vdW-DF predicts that a (0001)-oriented surface of trivanadium tetrasulfide (P6$_{3}$/m) (6.4 Å thin film) (remark: doubtful: it includes the strain energy of another functional's geometry) has a surface energy σ of 0.90 J/m².

revPBE predicts that a (11$\bar{2}$0)-oriented surface of GaAl$_{2}$P$_{3}$ (P3m1) (3.9 Å thin film) (remark: doubtful: it includes the strain energy of another functional's geometry) has a surface energy σ of 0.62 J/m².

r2SCAN+rVV10 predicts that a (01$\bar{1}$1)-oriented surface of quartz (silica) (P3$_{2}$21) has a surface energy σ of 1.37 J/m². In experiments on SiO2 (quartz, P3121), the mean surface energy is 0.78 J/m² (powder).

r2SCAN meta-GGA predicts that a (010)-oriented surface of YPb$_{2}$ (Cmcm) has a surface energy σ of 0.73 J/m².

DFT (PBE) gives a (110)-oriented surface of HZO (I4$_{1}$/a) (5.4 Å thin film) (remark: doubtful: it includes the strain energy of another functional's geometry) a surface energy σ of 1.63 J/m².

r2SCAN+rVV10 gives a (010)-oriented surface of barium monogermanide (Cmcm) a surface energy σ of 0.39 J/m².

DFT (PBE) predicts that a (211)-oriented surface of Ir$_{2}$Be (I4/mcm) has a surface energy σ of 2.10 J/m².

r2SCAN meta-GGA predicts that a (100)-oriented surface of BaAuGa (P2$_{1}$3) has a surface energy σ of 0.77 J/m².